DFT results

At the r2SCAN meta-GGA level, trigonal BaMn<sub>3</sub>S<sub>4</sub> in P3<sub>1</sub>21, No. 152 shows a magnetisation with non-collinear order allowed of 0.05 T and an energy gain of the most stable spin configuration, collinear or otherwise, over ferromagnetic alignment of 165 meV per magnetic atom.
At the r²SCAN+U level, tetragonal Ga<sub>2</sub>Mn<sub>5</sub>O<sub>8</sub> in I-42m, No. 121 shows a magnetisation with non-collinear order allowed of 0.11 T and a net moment per magnetic atom from an unconstrained noncollinear calculation of 0.38 Bohr magnetons.